Simulation summary

DFT (r2SCAN) gives RhPt3Ge4 (space group Pm) a nearest neighbours (Pt–Ge) of 2.45 Å and a nearest neighbours (Rh–Ge) of 2.45 Å.

r2SCAN + spin-orbit coupling gives n-type carriers in As2HfO8Sr (space group C2/m, #12) a Seebeck coefficient at 600 K (doping 1e+18 per cm³) of -642 μV/K, a Seebeck coefficient at 600 K (doping 1e+19 per cm³) of -444 μV/K, a Seebeck coefficient at 600 K (doping 1e+20 per cm³) of -249 μV/K and a Seebeck coefficient at 600 K (doping 1e+21 per cm³) of -75 μV/K.